Calculated properties

When lithium niobate-type zinc metagermanate is calculated with MACE-MPA-0+D3(BJ) (machine-learned potential), the cell volume (hexagonal axes) is 292.4 Å³ and the number of atoms in the cell is 30.
We ran rev-vdW-DF2 on SiTe3O (Cm, no. 8) and found that its cell volume is 521.2 Å³ and its number of formula units Z is 4.